Simulation summary

We ran HSE06 on Sn<sub>2</sub>CaSrTeS<sub>3</sub> in Pm, monoclinic (remark: doubtful) and found that its effective mass of electrons is 0.61 m_e.